| crystal | space group | case | theory | remark | result |
|---|---|---|---|---|---|
| zincblende gallium arsenide | - | Ge$_{i}$ migration, +2 charge state | r²SCAN | - | migration barrier (in all three dimensions) 1.35 eV |
| ordered Hg$_{0.25}$Cd$_{0.75}$Te | P-43m, No. 215 | cadmium diffusion via vacancies, ion charge: 2, path: the easiest | r2SCAN+rVV10 on a learned potential's paths | - | migration barrier 1.02 eV |
| rocksalt magnesium oxide | - | cadmium–vacancy pair moving on the magnesium sublattice, -2 charge state | HSE | this method missed its lab check | migration barrier (in all three dimensions) 2.02 eV |
| CdTe | - | P migration by the interstitial mechanism, zinc-blende, charge -1 | RPA+ on HSE06's orbitals | In r2SCAN, at the highest saddle, a mostly filled level lies 0.28 eV above the host's conduction edge, so with that method's gap the defect may not hold this charge there; this method missed its lab check | migration barrier (in all three dimensions) 0.59 eV |
| θ-alumina | - | Ni$_{i}$ migration, +2 charge state, unpaired electrons: 2 | HSE | this method missed its lab check | migration barrier (along [0 1 0]) 0.53 eV |
| LiTaO3 | R3c | Si migration by the interstitial mechanism, rhombohedral, charge +2 | r²SCAN | - | migration barrier (in all three dimensions) 2.81 eV |
| diamond-cubic germanium | - | Sb$_{i}$ migration, +1 charge state | RPA+ on HSE06's orbitals | The program warned of gap_may_close | migration barrier (in all three dimensions) 0.83 eV |
| BAs | F-43m | S migration by the vacancy mechanism, zinc-blende, on As's site, paired with a vacancy of As, charge 0 | HSE | In r2SCAN the search met a form with two or more host atoms on other elements' sites, 4.0 eV under the path's top; The program warned of excitonic_instability at the lowest form or on the highest hop, so an electronic state may not be the lowest; At the highest saddle the closed shell isn't the lowest electronic state | migration barrier (in all three dimensions) 6.49 eV |
| zincblende boron nitride | - | Ni$_{i}$ migration, +2 charge state, unpaired electrons: 2 | RPA+ on r2SCAN's orbitals | this method missed its lab check | migration barrier (in all three dimensions) 1.26 eV |
| monoclinic zirconia | - | Ta$_{i}$ migration, +2 charge state, unpaired electrons: 1 | RPA+ on HSE06's orbitals | this method missed its lab check | migration barrier (along [1 0 1]) 2.67 eV |
| rocksalt calcium oxide | - | oxygen diffusion via vacancies, +2 charge state | r²SCAN | not checked against measurements | migration barrier (one hop, over the shortest distance, 3.39 Å) 1.86 eV |
| rutile tin dioxide | - | aluminum–vacancy pair moving on the tin sublattice, -5 charge state | CCSD(T) embedded in RPA+ | The guest and the vacancy have formal charges of one sign, so they may repel, and be kept together only by the definition; this method missed its lab check | migration barrier (in all three dimensions) 1.99 eV |
| ordered ferroelectric Hf$_{0.5}$Zr$_{0.5}$O$_2$ | - | H$_{i}$ migration, +1 charge state | CCSD(T) embedded in RPA+ | this method missed its lab check | migration barrier (within the (0 1 0) plane) 0.89 eV |
| C | - | Be migration by the interstitial mechanism, diamond-cubic, charge +2 | r²SCAN | - | migration barrier (in all three dimensions) 1.35 eV |
| SiGe | - | Zr migration by the interstitial mechanism, ordered zinc-blende, charge 0, unpaired electrons: 2 | r²SCAN | - | migration barrier (in all three dimensions) 2.09 eV |
| 3C-silicon carbide | - | Co$_{i}$ migration, +1 charge state, unpaired electrons: 2 | RPA+ on r2SCAN's orbitals | this method missed its lab check | migration barrier (in all three dimensions) 2.27 eV |
| α-quartz germanium dioxide | - | Mg$_{i}$ migration, +2 charge state | r²SCAN | - | migration barrier (along [0 0 1]) 0.14 eV; upper bound on the migration barrier (in all three dimensions) 1.58 eV |
| wurtzite aluminum nitride | - | Li$_{i}$ migration, +1 charge state | RPA+ on r2SCAN's orbitals | this method missed its lab check | migration barrier (along [0 0 1]) 1.45 eV |
| TiO2 | P42/mnm | F migration by the vacancy mechanism, rutile, on O's site, paired with a vacancy of O, charge +3 | r²SCAN | The guest and the vacancy have formal charges of one sign, so they may repel, and be kept together only by the definition | migration barrier (in all three dimensions) 1.29 eV; top of the highest hop in which the guest moves 0.91 eV |
| rhombohedral lanthanum aluminate | - | Zr$_{i}$ migration, +2 charge state, unpaired electrons: 2 | r²SCAN | In HSE06 the form with 0 unpaired electrons is 0.20 eV lower, and its own barrier is 2.22 eV | migration barrier (in all three dimensions) 1.64 eV |
| columbite iron(II) niobate | - | oxygen diffusion via vacancies, ion charge: -2, path: the easiest | r2SCAN+U on a learned potential's paths | - | migration barrier 1.02 eV |
| Ba$_2$SrAl$_2$P$_4$ | C2/m, No. 12 | barium diffusion via vacancies, ion charge: 2, path: the easiest | r2SCAN+rVV10 on a learned potential's paths | - | migration barrier 0.77 eV |
| GaP | F-43m | S migration by the vacancy mechanism, zinc-blende, on P's site, paired with a vacancy of P, charge -2 | HSE | - | migration barrier (in all three dimensions) 3.01 eV |
| CuAu-type In$_{0.5}$Ga$_{0.5}$P | - | indium diffusion via vacancies, ion charge: 3, path: the easiest | r2SCAN on a learned potential's paths | - | migration barrier 1.64 eV |
| ZrSiO4 | - | Cu migration by the interstitial mechanism, zircon-type, charge +2, unpaired electrons: 1 | HSE | this method missed its lab check | migration barrier (along [0 0 1]) 0.31 eV |
| α-quartz silica | - | Na$_{i}$ migration, +1 charge state | RPA+ on r2SCAN's orbitals | this method missed its lab check | migration barrier (along [0 0 1]) 0.12 eV |
| stannite Cu$_2$HgGeS$_4$ | I-42m, No. 121 | copper diffusion via vacancies, ion charge: 1, path: the easiest | HSE06 on a learned potential's paths | - | migration barrier 1.06 eV |
| ZnS | - | Ca migration by the interstitial mechanism, zinc-blende, charge +2 | HSE | this method missed its lab check | migration barrier (in all three dimensions) 0.79 eV |
| bixbyite yttrium oxide | - | Ca$_{i}$ migration, +2 charge state | HSE | - | migration barrier (in all three dimensions) 1.60 eV |
| scandium(III) telluride (Sc$_2$Te$_3$) | Fddd, No. 70 | Sc$_{i}$ migration, ion charge: 3, path: the easiest | HSE06 on a learned potential's paths | - | migration barrier 1.91 eV |
| wolframite-type scandium tantalate | - | scandium diffusion via vacancies, ion charge: 3, path: the easiest | r2SCAN on a learned potential's paths | - | migration barrier 2.42 eV |
| zircon-type hafnium silicate | - | Al$_{i}$ migration, +1 charge state | r²SCAN | - | migration barrier (in all three dimensions) 1.76 eV |